Formula; Space group; Functional; r2SCAN band gap with spin-orbit coupling [eV]
Ag2CaF4; Cmmm; r2SCAN + spin-orbit coupling; 1.40
C10H8Br2N2Zn; C2/c; r2SCAN + spin-orbit coupling; 2.71
C7H14Cl2N4O2Zn; P-1; r2SCAN + spin-orbit coupling; 4.71
Bi2MgYbRb2; P-4m2; r2SCAN + spin-orbit coupling; 0.00
Pb2TlNaCl6; R3; r2SCAN + spin-orbit coupling; 2.72
ordered Rb0.5Li0.5AgBr2; I222; r2SCAN + spin-orbit coupling; 1.79
C10H15N5O4; P21; r2SCAN + spin-orbit coupling; 3.50
LaSrPS; R3m; r2SCAN + spin-orbit coupling; 1.18
C16H12ClNO2S; Cc; r2SCAN + spin-orbit coupling; 1.42